With r2SCAN+U, we obtain for CrNiSbO6 (space group P4_2nm, #102) a ΔE to next VB (same spin) of 0.00 eV.
With r2SCAN+U, we obtain for FeP2O7 (space group Cc, #9) a ΔE to next VB (same spin) of 0.00 eV.